metallic silver (space group Im-3m) was studied in r2SCAN, where its unit-cell volume (2 atoms) equals 34.96 Å³.